[r²SCAN] tetragonal NaLiBeGeSe4 in I-4 (remark: doubtful: the cell and its end members may not have kept one structure): Na2BeGeSe4–Li2BeGeSe4 mixing energy (I-4 endmembers as reference) = 10.28 meV per atom